Computed values

Crystal & Space group & Theory & Remark & Result \\
\hline
Mg2PtCu & Fm-3m & r2SCAN with the coupling to phonons & - & γ (r2SCAN) 3.71 mJ/(mol K²) \\
tetragonal ZrRuPtSi2 & I-4m2, No. 119 & DFT (PBEsol) & without LO-TO splitting & ω_max(Γ) 551 cm⁻¹ \\